DFT results

[r2SCAN] ruthenium niobium carbide Ru2Nb2C3 (space group C2/m, No. 12), biaxial ε_∥ = +2%, (010) plane: cell length a = 10.52 Å, b = 3.178 Å, cell parameter along the c axis = 5.320 Å, calculated density = 8.231 g/cm^3, mean nearest-neighbour (NN) spacing = 2.098 Å, shortest C–neighbor distance in the first coordination shell = 2.036 Å
[r2SCAN] anatase titanium dioxide, Ag at the Ti position, 1-in-10 replacement: cell length a = 3.819 Å, cell parameter along the c axis = 9.570 Å, avg. dopant–NN distance (6 neighbors) = 2.043 Å, volumetric strain based on volume per atom = 2.017 %
[r2SCAN] TaNb5N6 (space group R3): cell length a = 5.492 Å, cell parameter along the c axis = 18.06 Å, calculated density = 7.703 g/cm^3, mean nearest-neighbour (NN) spacing = 1.974 Å
[r2SCAN] ScNiNS (space group P4/mmm): cell length a = 3.196 Å, cell parameter along the c axis = 5.056 Å, calculated density = 4.813 g/cm^3, mean nearest-neighbour (NN) spacing = 2.260 Å
[r2SCAN] tantalum boride Ta3B2 (space group P4/mbm, No. 127), F at the B position, 1-in-12 replacement: cell length a = 6.215 Å, cell parameter along the c axis = 3.296 Å, mean shortest interatomic distance from the doping site = 2.138 Å, volumetric strain based on volume per atom = 1.315 %
[HSE06] CdAgCuSiSe2Te2 (space group C2, No. 5): cell length a = 8.488 Å, b = 11.76 Å, cell parameter along the c axis = 6.022 Å, calculated density = 5.573 g/cm^3, mean nearest-neighbour (NN) spacing = 2.479 Å
[BLYP] B2 CuSc: cell length a = 3.294 Å; vs lab value: a = 3.256 Å (CsCl type, 298 K)
[HSE06] thallium mercury bromide Tl2HgBr4 (space group C2/m, No. 12): cell length a = 15.05 Å, b = 4.642 Å, cell parameter along the c axis = 8.506 Å, calculated density = 5.890 g/cm^3, mean nearest-neighbour (NN) spacing = 2.880 Å, ∠(a, c) of the conventional cell = 118.2 °
[r2SCAN] Mg3P2O8 (space group Cmce, No. 64), biaxial ε_∥ = -2%, (001) plane: cell length a = 5.767 Å, b = 10.69 Å, cell parameter along the c axis = 8.025 Å, calculated density = 3.530 g/cm^3, mean nearest-neighbour (NN) spacing = 1.645 Å, shortest P–neighbor distance in the first coordination shell = 1.528 Å; vs lab value: unstrained Mg3P2O8 (farringtonite, P21/c): density = 2.76 g/cm³
[r2SCAN] cesium rubidium rhenium oxide CsRb2ReO4 (space group I-4, No. 82), biaxial ε_∥ = +2.4%, (001) plane: cell length a = 6.697 Å, cell parameter along the c axis = 7.962 Å, calculated density = 5.153 g/cm^3, mean nearest-neighbour (NN) spacing = 2.242 Å, shortest Re–neighbor distance in the first coordination shell = 1.823 Å, first-shell Re bond distance (max.) = 1.823 Å
[r2SCAN] CoGe (cobalt monogermanide) (space group Pnma, No. 62), biaxial ε_∥ = -1%, (010) plane: cell length a = 5.300 Å, b = 3.199 Å, cell parameter along the c axis = 6.033 Å, calculated density = 8.542 g/cm^3, mean nearest-neighbour (NN) spacing = 2.319 Å, shortest Co–neighbor distance in the first coordination shell = 2.319 Å; vs lab value: unstrained CoGe (Ni3Sn4 type, C2/m): density = 8.24 g/cm³ (pycnometric)
[r2SCAN] In7As2Sb5 (space group P1, No. 1): cell length a = 4.546 Å, b = 10.16 Å, cell parameter along the c axis = 11.14 Å
[PBE+D3] FeSi-type osmium monosilicide: cell length a = 4.740 Å; vs lab value: a = 4.729 Å (cubic FeSi type, 300 K)
[PBEsol] ZrIrGa5 intermetallic (space group P4/mmm, No. 123), Ta at the Zr position, 1-in-4 replacement: cell length a = 4.195 Å, cell parameter along the c axis = 6.623 Å, avg. dopant–NN distance (14 neighbors) = 2.935 Å, volumetric strain based on volume per atom = -1.050 %
[revPBE+D3] yellow indium(I) chloride: cell length a = 12.264 Å; vs lab value: a = 12.373 Å (β (yellow, cubic))
[r2SCAN] Zr6TiBi2 intermetallic (space group P-62m, No. 189), Hf at the Zr position (14-fold site), x_Hf = 16.7%: cell length a = 7.806 Å, cell parameter along the c axis = 3.944 Å, avg. dopant–NN distance (2 neighbors) = 2.720 Å, volumetric strain based on volume per atom = -0.448 %
[r2SCAN] SrMg2Y (space group P4/mmm): cell length a = 3.997 Å, cell parameter along the c axis = 8.000 Å
[r2SCAN] Mg2LaZn3 intermetallic (space group P6/mmm, No. 191): cell length a = 5.637 Å, cell parameter along the c axis = 4.435 Å, calculated density = 5.220 g/cm^3, mean nearest-neighbour (NN) spacing = 2.835 Å
[r2SCAN] cobalt aluminum silicide Co2AlSi2 (space group P-3m1, No. 164): cell length a = 3.894 Å, cell parameter along the c axis = 4.583 Å
[r2SCAN] sodium lithium strontium oxide Na3LiSr2O4 (space group Cm, No. 8): cell length a = 14.04 Å, b = 3.654 Å, cell parameter along the c axis = 6.346 Å, calculated density = 3.599 g/cm^3, mean nearest-neighbour (NN) spacing = 2.255 Å, ∠(a, c) of the conventional cell = 116.7 °
[r2SCAN] Zr2Hf3C2N3 (space group R3m, No. 160), Ta at the Zr position (next to 6 N), x_Ta = 25%: cell length a = 3.241 Å, cell parameter along the c axis = 39.57 Å, avg. dopant–NN distance (6 neighbors) = 2.217 Å, volumetric strain based on volume per atom = -1.370 %
[B3LYP] antifluorite potassium oxide (space group Fm-3m, No. 225): cell length a = 6.453 Å; vs lab value: a = 6.44 Å (fluorite, X-ray diffraction)
[PBEsol] Ce2O2S (space group P-3m1, No. 164), biaxial ε_∥ = +2%, (0001) plane: cell length a = 3.985 Å, cell parameter along the c axis = 6.581 Å, calculated density = 6.316 g/cm^3, mean nearest-neighbour (NN) spacing = 2.429 Å, shortest S–neighbor distance in the first coordination shell = 2.945 Å, first-shell S bond distance (max.) = 2.945 Å; vs lab value: unstrained Ce2O2S (Ce2O2S type, P-3m1): a = 4.01, c = 6.83 Å; unstrained Ce2O2S (P-3m1): density = 5990 kg/m³
[r2SCAN] Mo (molybdenum): cell length a = 3.155 Å, calculated density = 10.15 g/cm^3, mean nearest-neighbour (NN) spacing = 2.732 Å, shortest Mo–X distance (X any atom) = 2.732 Å; vs lab value: a = 3.147 Å (bcc, polycrystal, foil, (211) peak, X-ray diffraction), density = 10220 kg/m³ (>99% pure)